Computed values

platinum silicide in No. 194 was studied in DFT-PBEsol, where its cell volume V equals 62.67 Å³ and its number of atoms in the cell equals 4.